Calculated properties

DFT-r2SCAN run on KPu(SO4)2 in P-1 finished: saturation magnetisation μ_0M_s = 0.37 T
DFT-r2SCAN run on Hf4 In5 Mn2 in P2/m finished: saturation magnetisation μ_0M_s = 0.23 T, spin polarization at EF = -16 %
r2SCAN+rVV10 run on C12H16CoN6O2S2 in P-1 finished: saturation magnetisation μ_0M_s = 0.087 T
r2SCAN+rVV10 run on Cs2RbPuCl6 in P21/c finished: saturation magnetisation μ_0M_s = 0.16 T
r2SCAN+rVV10 run on F2 O6 P2 Pu1 in C2/m finished: saturation magnetisation μ_0M_s = 0.30 T
DFT-r2SCAN run on Cr2 Ni9 W1 in P4/mmm finished: saturation magnetisation μ_0M_s = 0.54 T, spin polarization at EF = 90 %
r2SCAN+rVV10 run on O1 Te1 V1 in Pmmn finished: saturation magnetisation μ_0M_s = 0.33 T, spin polarization at EF = 50 %
DFT-r2SCAN run on Na2 O6 Os1 Tl3 in C2/m finished: saturation magnetisation μ_0M_s = 0.064 T, spin polarization at EF = 99 %
r2SCAN+rVV10 run on Cl6 Cu1 Np1 in C2/m finished: saturation magnetisation μ_0M_s = 0.11 T
DFT-r2SCAN run on Al1 O2 Rh1 in P6_3/mmc finished: saturation magnetisation μ_0M_s = 0.10 T, spin polarization at EF = -58 %
DFT-r2SCAN run on HfMnCo2 in Fm-3m finished: saturation magnetisation μ_0M_s = 1.09 T, spin polarization at EF = 64 %
r2SCAN+rVV10 run on Mn1 Nb3 Se8 in P-6m2 finished: saturation magnetisation μ_0M_s = 0.11 T, spin polarization at EF = -70 %
DFT-r2SCAN run on inverse Heusler Mn2CoSi finished: saturation magnetisation μ_0M_s = 0.78 T, spin polarization at EF = 100 %
DFT-r2SCAN run on Ni5 Pd4 Pt1 in P4/mmm finished: saturation magnetisation μ_0M_s = 0.55 T, spin polarization at EF = -77 %
DFT-r2SCAN run on Ni6 S2 Sn1 in I4mm finished: saturation magnetisation μ_0M_s = 0.030 T, spin polarization at EF = 22 %
DFT-r2SCAN run on Ag2 Mn3 O8 Se2 Sr4 in I4/mmm finished: saturation magnetisation μ_0M_s = 0.46 T, spin polarization at EF = 100 %